DFT results

MgScZr (P4/nmm), (100) surface, 8.0 Å film / HISS / DOS within ~0.2 eV of EF: 0.872 states/eV per atom
SbInSe2 (R3m), on the lattice of AlInSe2 / r2SCAN meta-GGA / DOS within ~0.2 eV of EF: 0.229 states/eV per atom / Fermi velocity averaged over the Fermi surface: 7.985 10⁵ m/s
BaNiPb3 (I4mm) / DFT-LDA / DOS within ~0.2 eV of EF: 0.376 states/eV per atom
CaLa2IrO6 (R-3) / DFT-LDA / DOS within ~0.2 eV of EF: 0.544 states/eV per atom / degree of spin polarisation around EF: -70.00 % / highest spin magnetic moment among all atomic sites: 0.628 μB
Ni2AgCuIn2 (P-6m2) / HSE06 hybrid DFT / DOS within ~0.2 eV of EF: 0.361 states/eV per atom
InGa2 (I4/mmm), +1% uniaxial strain parallel to [100] / MS-B86bl (remark: doubtful: the k-mesh, or the interpolation on it, may be too coarse) / DOS within ~0.2 eV of EF: 0.367 states/eV per atom / Fermi velocity averaged over the Fermi surface: 12.15 10⁵ m/s
MgHf2C (P63/mmc) / AM05+SOC / DOS within ~0.2 eV of EF: 0.675 states/eV per atom
MnPt5 (Cmmm) / MS-B86bl / DOS within ~0.2 eV of EF: 0.941 states/eV per atom / degree of spin polarisation around EF: 17.17 % / highest spin magnetic moment among all atomic sites: 4.000 μB
Ti4MoIr3 (I4/mmm) / OFR2 / DOS within ~0.2 eV of EF: 0.538 states/eV per atom
Ca8Mg2In (Imm2), (010) face, 8.8 Å thick film / DFT (PBEsol) / DOS within ~0.2 eV of EF: 0.905 states/eV per atom
TmBi2O4Br (P4/mmm), -0.75% biaxial strain in the (001) plane / DFT (PBEsol) / DOS within ~0.2 eV of EF: 0.778 states/eV per atom / degree of spin polarisation around EF: -100 % / highest spin magnetic moment among all atomic sites: 1.796 μB / E_strain: 1.451 meV/atom / average of the two in-plane principal stresses (tension taken as positive): -1.790 GPa
Au3Cu5 (Cmmm), at 9 GPa / r²SCAN+SOC / DOS within ~0.2 eV of EF: 0.271 states/eV per atom
AgIrCu (P4/nmm) / rSCAN / DOS within ~0.2 eV of EF: 0.843 states/eV per atom
VNi5As (P4/mmm) / PBEsol+SOC / DOS within ~0.2 eV of EF: 0.980 states/eV per atom / highest spin magnetic moment among all atomic sites: 0.652 μB / maximum magnitude of the site-projected orbital moment: 0.005 μB
Y2CoPt3Si4 (P-4m2) / r²SCAN+rVV10 / DOS within ~0.2 eV of EF: 0.384 states/eV per atom / degree of spin polarisation around EF: 11.33 % / highest spin magnetic moment among all atomic sites: 1.161 μB
PdRuF6 (R-3) / AM05 (remark: doubtful: a missing or small moment may come from starting with too little spin, or none) / DOS within ~0.2 eV of EF: 1.073 states/eV per atom / degree of spin polarisation around EF: 12.82 % / highest spin magnetic moment among all atomic sites: 0.989 μB